DFT results

Task: estimate the r²SCAN result for YGa6 (P4/nbm).
Answer: smallest gallium–gallium separation d_min 2.43 angstrom and minimum Y–Ga interatomic distance 3.06 angstrom

Q: What does r²SCAN give for AuPt4Sb3Sr2 (P-4m2)?
A: The 4d-projected local density of states at the Fermi level per eV per strontium atom is 0.30, the 5d-projected local density of states at the Fermi level per eV per platinum atom is 0.31, the 5d-projected local density of states at the Fermi level per eV per gold atom is 0.095, the 5s-projected local density of states at the Fermi level per eV per antimony atom is 0.041 and the 5p-projected local density of states at the Fermi level per eV per antimony atom is 0.40.

Q: What does r²SCAN give for GaMg6Sn5 (P2/m)?
A: The electric field gradient (EFG) Vzz at gallium nuclei is -4.60 ×10²¹ V/m², the Ga quadrupolar asymmetry parameter ηQ is 0.35, the absolute value of the nuclear quadrupole coupling constant of gallium is 19.0 MHz and the max. NQR freq. (Ga) is 9.70 MHz.

Task: estimate the MACE-MPA-0 (machine-learned potential) result for Pd6SiY (P4/mmm).
Answer: wavenumber of the lowest-lying optical phonon at the Brillouin zone centre (negative if imaginary) 39.53 cm⁻¹

Task: estimate the r²SCAN result for Ga4Ir4Ni5 (I4/m).
Answer: net magnetic moment μ 0.16 μB/atom

Q: What does r2SCAN+rVV10 give for Cl2FNp (Cm)?
A: The electron effective mass at 2° from the a axis is 49 m0.

Q: What does r²SCAN give for Hg4SSe2Te (I-42m)?
A: The E_f is -0.22 eV atom⁻¹.

Task: estimate the r2SCAN+rVV10 with HSE06 band edges result for a Ho(Cd) center in ordered CdSe0.25S0.75 (Pmn2_1) (2a site at (0, 0.16, 0)) (remark: 4f levels left out).
Answer: (0/1+) defect level above the top of the valence band 2.02 eV and (0/1+) defect level below the bottom of the conduction band 0.03 eV